LiCrVO4 (No. 74) | r²SCAN+U | net spin moment 0.00 μB/atom
BaIrZn2In (No. 123) | r2SCAN | interband contribution to ε2 at 3 eV 15 | interband contribution to ε2 at 5 eV 7.3